{"formula": "Al2AsP", "sg": "P-4m2", "xc": "PET-OMat-S+D3(BJ) (machine-learned potential)", "unit-cell volume (4 atoms) [Å³]": 85.83}
{"formula": "SrCd5", "sg": "P6/mmm", "xc": "DFT-PBEsol", "volume of the conventional unit cell [Å³]": 147.2, "number of atoms in the cell": 6}
{"formula": "LaRe4B4", "sg": "P4_2/n, tetragonal", "xc": "DFT-PBE", "volume of the conventional unit cell (18 atoms) [Å³]": 239.8}
{"formula": "CdZnI4", "sg": "I-4", "xc": "r2SCANh", "cell volume V [Å³]": 503.3, "number of formula units Z": 2}
{"formula": "BAl3N3P", "sg": "Amm2, orthorhombic", "xc": "PET-OMat-S (machine-learned potential)", "unit-cell volume (Z = 2) [Å³]": 180.7}
{"formula": "zinc-blende SnC", "xc": "PET-OMAD-S (machine-learned potential)", "unit-cell volume (8 atoms) [Å³]": 127.5}
{"formula": "ZnNiTi2O6", "sg": "R3", "xc": "PET-OMat-S (machine-learned potential)", "unit-cell volume (hexagonal axes, 30 atoms) [Å³]": 315.8}
{"formula": "L12 Pd3Sn", "sg": "Pm-3m", "xc": "DFT (r2SCAN)", "conventional cell volume (4 atoms) [Å³]": 64.08}
{"formula": "Y2Be4O7", "sg": "P-4, tetragonal", "xc": "DFT (r2SCAN)", "unit cell volume (13 atoms) [Å³]": 133.1, "volume per atom [Å³]": 10.24}
{"formula": "UReB3", "sg": "P6_3/mmc, hexagonal", "xc": "hybrid DFT (HSE06)", "unit-cell volume [Å³]": 111.0, "number of formula units Z": 2}
{"formula": "MgScAl6", "sg": "P4/mmm", "xc": "DFT-PBEsol", "volume of the conventional unit cell (Z = 1) [Å³]": 137.7, "volume per atom [Å³]": 17.21}
{"formula": "SnCN2", "sg": "P6_3/mmc, hexagonal", "xc": "optB88-vdW", "unit cell volume [Å³]": 136.8, "number of atoms in the cell": 8, "volume per atom [Å³]": 17.10}
{"formula": "Ti3PN", "sg": "Cmcm, orthorhombic", "xc": "DFT-PBEsol", "unit-cell volume [Å³]": 245.9, "number of atoms in the cell": 20}
{"formula": "Ta2O3", "sg": "R-3, rhombohedral", "xc": "SevenNet-l3i5+D3(BJ) (machine-learned potential)", "unit cell volume (hexagonal axes, Z = 12) [Å³]": 818.2}
{"formula": "InGeSe3", "sg": "P-31m, trigonal", "xc": "hybrid DFT (HSE06)", "volume of the conventional unit cell (10 atoms) [Å³]": 286.0}
{"formula": "Cu", "sg": "Fm-3m", "xc": "DFT (LDA)", "unit-cell volume [Å³]": 43.12, "number of atoms in the cell": 4}
{"formula": "Hf(HPO3)2", "sg": "P-3, trigonal", "xc": "r2SCAN+rVV10", "conventional cell volume (Z = 1) [Å³]": 134.2}
{"formula": "ordered Zn0.75Cd0.25S0.25Te0.75", "sg": "Cm, monoclinic", "xc": "DFT-PBEsol", "cell volume V (16 atoms) [Å³]": 430.0}
{"formula": "La2PtNiB2N2", "sg": "P-4m2, tetragonal", "xc": "DFT (r2SCAN)", "cell volume V [Å³]": 109.9, "number of formula units Z": 1}
{"formula": "Cu2PdGeO5", "sg": "P2/m, monoclinic", "xc": "DFT (r2SCAN)", "volume of the conventional unit cell (Z = 4) [Å³]": 427.0}
{"formula": "Ag2ZnSiO4", "sg": "Pc, monoclinic", "xc": "DFT-PBEsol", "unit-cell volume (16 atoms) [Å³]": 204.6, "volume per atom [Å³]": 12.79}
{"formula": "KFeF4", "sg": "R3m, rhombohedral", "xc": "DFT (r2SCAN)", "unit cell volume (hexagonal axes) [Å³]": 761.4, "number of atoms in the cell": 54}
{"formula": "LiCu3", "sg": "Pm-3m, cubic", "xc": "optB86b-vdW", "unit cell volume [Å³]": 47.27, "number of formula units Z": 1}
{"formula": "Nb3Mo2Co", "sg": "Cmmm, orthorhombic", "xc": "MACE-MPA-0 (machine-learned potential)", "volume of the conventional unit cell (Z = 4) [Å³]": 388.3}